DFT results

The (001) face of monoclinic Ta2V2C3 in C2/m was studied in DFT-r2SCAN, where its surface energy per unit area equals 2.41 J m-2.

orthorhombic Cs3MnO4 in Imm2 was studied in r2SCAN+U, where its EFG tensor eigenvalue V_zz for Mn equals 0.58 ×10²¹ V/m², its η_Q(Mn) equals 0.35, its absolute value of eQV_zz/h at the manganese nucleus equals 4.62 MHz and its highest-frequency Mn NQR line equals 1.35 MHz.

Within r2SCAN+rVV10, KNdS2(10-14) [R-3m]/GaAs(110) [F-43m] is found to have a work of separation of 0.525 J m-2, a minimum interfacial distance of 2.40 Å and an interfacial dipole energy of -0.921 eV.

Within DFT-r2SCAN, tetragonal HoCo2Si2 in I4/mmm is found to have an Eliashberg coupling constant λ of 0.18, a proportion of the total e-ph coupling strength λ carried by the three lowest-lying branches of 28 %, a superconducting critical temperature T_c in the absence of 4f moments of 0.00 K, a superconducting critical temperature T_c in anisotropic theory with 4f magnetism ignored of 0.00 K, a γ (with electron-phonon mass enhancement) of 5.7 mJ/(K² mol of formula units) and a N_↑(E_F) + N_↓(E_F) of 0.41 per eV per atom.

Within an estimate of Ce³⁺'s light (r2SCAN+U ΔSCF and a learned potential's force constants), orthorhombic barium thorate in Pnma (site: Th) is found to have a predicted Stokes shift ΔS of the Ce³⁺ activator of 0.28 eV and an estimated FWHM of each of the two Ce³⁺ emission bands at 300 K of 224 meV.

the NiMnSb(110) [F-43m]/Zn2SnO4(010) [Imma] [spinel (110)] contact was studied in r2SCAN+rVV10 with HSE06 band edges (remark: this method failed a lab check: a barrier's change between two metals on one substrate), where its n-type Schottky barrier height equals 0.175 eV and its p-type Schottky barrier height equals 2.64 eV.

C16H20O in P-1 was studied in r2SCAN+rVV10 shifted to the HSE06 gap, where its RI at 589 nm (vibration direction 13° from b) equals 1.61, its RI at 589 nm (vibration direction 38° from a) equals 1.77 and its principal refractive index at 589 nm (axis inclined 21° to c) equals 1.85.

Within DFT-r2SCAN, orthorhombic MgInGaS4 in Imma is found to have an avg. Bader charge (Mg) of 1.70 e, an avg. Bader charge (In) of 1.47 e, an avg. Bader charge (Ga) of 1.36 e and an avg. Bader charge (S) of -1.13 e.